[r2SCAN meta-GGA] V3Mo3Al2 (#155): CIELAB lightness = 81, a* = 0.00, CIELAB b* = 0.00, metric chroma C*ab = 0.00
[r2SCAN meta-GGA] Nb3W3Mo2 (#71): CIELAB lightness = 80, a* = 2, CIELAB b* = 0.00, metric chroma C*ab = 2
[r2SCAN meta-GGA] Ti3Ni2Al3 (#189): CIELAB lightness = 81, a* = 1, CIELAB b* = 3, metric chroma C*ab = 4
[r2SCAN meta-GGA] Cu2AuInS4 (#121): CIELAB lightness = 34, a* = -5, CIELAB b* = -25, metric chroma C*ab = 26
[r2SCAN meta-GGA] Au3GeSb2 (#139): CIELAB lightness = 92, a* = 1, CIELAB b* = 0.00, metric chroma C*ab = 1
[r2SCAN meta-GGA] Tb2Ru3Ge5 (#72): CIELAB lightness = 73, a* = -2, CIELAB b* = 1, metric chroma C*ab = 2
[r2SCAN meta-GGA] ordered Hf0.75Ti0.25Al2 (#160): CIELAB lightness = 82, a* = 0.00, CIELAB b* = 1, metric chroma C*ab = 1
[r2SCAN meta-GGA] CsCl-type europium sulphide: CIELAB lightness = 52, a* = -3, CIELAB b* = -11, metric chroma C*ab = 11
[r2SCAN meta-GGA] YMgPt2Ga2 (#164): CIELAB lightness = 77, a* = 4, CIELAB b* = 18, metric chroma C*ab = 19
[r2SCAN meta-GGA] hexagonal MnNiGe: CIELAB lightness = 78, a* = 0.00, CIELAB b* = 4, metric chroma C*ab = 4
[r2SCAN meta-GGA] ThRuAsN (#129): CIELAB lightness = 72, a* = 3, CIELAB b* = 6, metric chroma C*ab = 6
[r2SCAN meta-GGA] Ti2Pt9Ge (#123): CIELAB lightness = 82, a* = -1, CIELAB b* = -2, metric chroma C*ab = 3